Computed values

Within r²SCAN, Ba2InAuAs2 (space group P-6m2) (on the lattice of Ba2AgAuAs2) is found to have a calculated VBM–CBM gap of 0.00 eV.

Within PET-OMat-S (machine-learned potential), V2Ni (space group I4/mmm) is found to have a lowest optical phonon frequency at Γ (imaginary shown as negative) of 176.6 1/cm.

V3MnAl2C2 (space group P3m1) was studied in SCAN+rVV10, where its magnetic moment equals 0.34 μ_B/atom.

Within r²SCAN+rVV10, YBiFeMoO7 (space group Cc) is found to have a calculated VBM–CBM gap of 0.00 eV.

Li3AgLu4S8 (space group P-3m1) was studied in LDA, where its cell volume per atom equals 18.5 Å³ per atom.

C2/m Hf2Te(001) on P-3m1 BaMg2P2(0001) was studied in r²SCAN+rVV10 (remark: this method failed a lab check: work of separation), where its separation work equals 0.77 J/m2.

Within r²SCAN, MgBeSn2As4 (space group #82) is found to have a bulk modulus B of 60 GPa.

Within r²SCAN, Y2PdCu (space group #11) is found to have a bare intraband plasma frequency ħω_p of 3.86 eV, a smallest principal value of unscreened ħω_p of 3.02 eV, a lowest plasmon frequency of 12.16 eV, a negative of the ratio of the real to the imaginary part of the permittivity at 633 nm of 0.46, a solar-weighted absorptance of an optically thick sample of 39 % and a luminous transmittance T_lum for a 10 nm thin film of 38 %.

W5Mo4 (space group I4/mmm) (-1% biaxial strain in the (100) plane) was studied in EAM (force field) (remark: without LO-TO splitting), where its top zone-centre optical mode equals 257 1/cm.

BaSnBr6 (space group #12) was studied in r²SCAN+rVV10, where its hole eff. mass (b direction) equals 0.84 m0, its effective mass of holes in a direction inclined at 3° to [10−1] equals 1.3 m0 and its effective mass of holes in a direction inclined at 12° to [101] equals 4.2 m0.

Within r²SCAN, Sc2Se2S (space group #71) (calculated at 600 K) is found to have a third-order anharmonic force in classically sampled thermal configurations as a percent of the harmonic force of 25, a four-phonon scattering as a percentage of all scattering of heat-carrying phonons of 13 and an off-diagonal contribution to lattice thermal conductivity in percent of 6.

Within PET-MAD-S 1.6 (machine-learned potential), KAgH2F4 (space group I422) is found to have a lowest optical phonon frequency at Γ (imaginary shown as negative) of 53.83 1/cm.